Formula, Symmetry, Method, Magnitude of e²qQ/h at the Sb site [MHz], Highest-frequency Sb NQR line [MHz]
Ba2Pd4Sn3Sb, "P-4m2, No. 115", r²SCAN, 264, 79.3